Simulation summary

Cd1 In1 Sb1 Te1 [R3m, #160], Te_Sb center, growth conditions giving the lowest defect formation energy
functional: r2SCAN+rVV10 with HSE06 band edges
formation energy with the Fermi level at midgap: 0.09 eV

La6 O12 U1 [R-3, #148], T/K = 600
functional: r²SCAN
lattice thermal conductivity along the a axis: 2.3 W/m·K
κ_lat (b axis): 2.3 W/m·K
κL along c: 2.7 W/m·K

As6 Ba2 O11 [P1, #1]
functional: r²SCAN
remark: signs depend on the cell's orientation
piezoelectric constant e31: 0.07 C m⁻²
piezoelectric constant e32: -0.43 C m⁻²
piezoelectric constant e33: -0.25 C m⁻²
piezoelectric constant e34: -0.24 C m⁻²
piezoelectric constant e35: 0.01 C m⁻²
piezoelectric constant e36: 0.33 C m⁻²

Au1 Hf2 [I4/mmm, #139]
functional: r²SCAN
electron–phonon mass-enhancement parameter λ: 0.27
percentage of the electron-phonon coupling constant λ from the three lowest branches: 72 %
Tc: 0.00 K
superconducting Tc from anisotropic theory: 0.00 K
phonon-enhanced Sommerfeld coefficient: 2.4 mJ/(K² mol of formula units)
spin-summed Fermi-level DOS: 0.27 per eV per atom

Au1 Ba2 In1 O4 [P4/mmm, #123]
functional: r²SCAN
electron density-of-states effective mass: 0.58 m0
effective density of states for electrons at T = 300 K: 1.1e+19 per cm³
CB1–CB2 separation: 2.01 eV
effective mass of holes: 0.96 m0
density of states effective mass of holes: 2.1 m0
effective DOS Nv (T = 300 K): 7.4e+19 per cm³

As1 O6 Rh2 [Pnnm, #58]
functional: r²SCAN
closest As–O contact distance: 1.85 angstrom
closest Rh–O contact distance: 1.99 angstrom

Al3 N3 Ta4 Y2 [C2/c, #15]
functional: r²SCAN
closest Ta–N contact distance: 2.13 angstrom
closest Y–N contact distance: 2.44 angstrom
minimum Al–Al interatomic distance: 2.77 angstrom

Pd3 V1 [P6_3/mmc, #194]
functional: r²SCAN
ωp: 3.97 eV
root-mean-square Fermi velocity: 3.51 ×10⁵ m/s
product of resistivity and mean free path: 12.5 ×10⁻¹⁶ Ω m²
smallest principal plasma frequency: 3.20 eV
Drude plasma energy (maximum over directions): 4.30 eV
ρλ along the most favorable axis: 11.1 ×10⁻¹⁶ Ω m²

a-GaScO3 on top of GaN
functional: r²SCAN
remark: a learned potential made the glass
density of the insulating layer: 4.234 g/cm³
ion-clamped dielectric constant of the insulator: 3.668

O3 P1 Tl2 [Pbca, #61]
functional: r²SCAN
effective mass of electrons: 0.95 m0

Mn2 Te5 Y2 [Cm, #8]
functional: r2SCAN+rVV10
decomposition energy (negative if stable): 23 meV atom⁻¹

Li3CrF6 [C2/c]
functional: HSE06
theoretical minimum direct band gap: 5.85 eV

Hf4Ni2SbAs [Pm]
functional: r²SCAN
As quadrupolar coupling magnitude: 17.0 MHz
highest nuclear quadrupole resonance frequency of arsenic: 9.45 MHz

Tl2BaI4 [Cmmm]
functional: r2SCAN+rVV10
a-axis hole effective mass: 0.33 m0
effective hole mass along the crystallographic c axis: 0.41 m0
hole effective mass along [010]: 0.56 m0

Al3 Mg1 Pd1 [Pnma, #62]
functional: r²SCAN
incompressibility: 86 GPa

Gd7 Ni2 Te2 [Imm2, #44]
functional: r²SCAN
remark: the magnetic order is undecided
magnetization M: 5.00 μ_B/atom

Ca1 Cu1 S3 Y1 [Pnma, #62]
functional: r²SCAN
average atomic basin volume of calcium from Bader analysis: 13.9 Å3
average atomic basin volume of yttrium from Bader analysis: 14.1 Å3
average atomic basin volume of copper from Bader analysis: 12.6 Å3
average atomic basin volume of sulfur from Bader analysis: 29.0 Å3

Na2NiNpO6 [I4/mmm]
functional: r2SCAN+U
absolute local spin moment on Ni including SOC: 1.05 μ_B

Ge1 Mg1 O2 [I4mm, #107]
functional: LDA
lowest zone-center optical phonon frequency (negative if imaginary): 167.2 cm^-1

Cr1 Mo2 W1 [P4/mmm, #123]
functional: SevenNet-0 (machine-learned potential)
lowest zone-center optical phonon frequency (negative if imaginary): 88.01 cm^-1

Pd1 Sb3 Sr2 [Pmm2, #25]
functional: r2SCAN+rVV10
interband ε2 at 0.5 eV: 18
interband ε2 at 0.75 eV: 18
interband ε2 at 1 eV: 21
interband ε2 at 1.25 eV: 24
interband ε2 at 1.5 eV: 23
interband ε2 at 2 eV: 19

Ag3 Bi1 O3 [I4_1, #80], Ag_i center, μi fixed by the host's decomposition phases
functional: r2SCAN with HSE06 band edges
remark: further charges may be stable
formation energy with the Fermi level at midgap: 1.41 eV

FePt [P4/nmm]
functional: GGA-PBEsol
lattice constant a: 2.689 angstrom
c-axis length: 7.422 angstrom
ρ: 15.53 g/cm³
average nearest-neighbor distance: 2.584 angstrom
measured: FePt (tetraferroplatinum, P4/mmm): density 15.07 g/cm³

Mg1 Pb5 S1 Se5 [P2/m, #10], (001) biaxial strain, ε = +4.5%
functional: r²SCAN
remark: without LO-TO splitting
highest phonon wavenumber at q = 0 (without LO–TO splitting): 206 cm^-1